First-principles data

Calculations on C10H8O6Pb in C2/c with r2SCAN+rVV10 yield a cell volume per atom of 9.6 Å³ per atom.
Calculations on CoMnN2 in I-42d with r2SCAN yield a spin polarization ratio at the Fermi level of -97 %.